compound; space group; functional; result
CrThSe3; No. 62; DFT (r2SCAN); "electron DOS mass mde 2.2 mₑ; NC (300 K) 8.4e+19 per cm³; spacing of the two lowest conduction bands in the spin channel of the CBM 0.00 eV; exchange splitting between the conduction band minima of the two spin channels 0.55 eV; effective mass of holes 2.6 mₑ; hole density-of-states effective mass 3.0 mₑ"
Pd2OCl2; I41/amd; DFT (r2SCAN); "electron DOS mass mde 4.7 mₑ; NC (300 K) 2.5e+20 per cm³; energy separation to the next conduction band 0.54 eV; effective mass of holes 1.8 mₑ; hole density-of-states effective mass 2.9 mₑ; effective density of states in the valence band at 300 K 1.2e+20 per cm³"